Task: estimate the DFT (r2SCAN) result for a (100)-oriented surface of Li₃Be₂PO₄F₄ in I4̄.
Answer: surface ionisation energy 7.2 eV

Task: estimate the hybrid DFT (HSE06) result for a (210)-oriented surface of BeCd₃Te₄ in P4̄3m (Be (out of CdBe) termination above Te, half a plane of Cd and Te, from the bulk band edges).
Answer: surface ionisation energy 5.6 eV

Task: estimate the hybrid DFT (HSE06) result for the (100) surface of Zn2Ge2AsP3 in C2 (ending in half a plane of AsP over ZnGe, from the bulk band edges).
Answer: surface ionisation energy 5.6 eV

Task: estimate the DFT (PBEsol) result for a (010)-oriented surface of ordered Cd₀.₈Hg₀.₂S₀.₆Te₀.₄ in Cm (4.3 Å slab).
Answer: surface ionisation energy 5.6 eV

Q: What does r2SCAN+D3(BJ) give for a (100)-oriented surface of Ga₅N₂P₃ in Imm2 (3.6 Å slab)?
A: The surface ionisation energy is 6.0 eV.

Q: What does r2SCAN+rVV10 give for a (010)-oriented surface of NbTe₃I in C2/c?
A: The surface ionisation energy is 4.7 eV.

Task: estimate the DFT (r2SCAN) result for a (010)-oriented surface of Mn₂Li₂GeO₅ in Imm2.
Answer: surface ionisation energy 4.6 eV

Task: estimate the DFT-LDA result for the (001) surface of BaCaPb in P4/nmm (8.4 Å film).
Answer: surface ionisation energy 2.3 eV